According to r²SCAN+rVV10 with independent particles and HSE06's gap, In3AlP4 (space group P-43m) has a difference in optical absorption threshold between polarizations of 0.00 eV, an electronic contribution to the relative permittivity at the independent-particle level of 8.57 and an α(589 nm) of 1.15 per μm.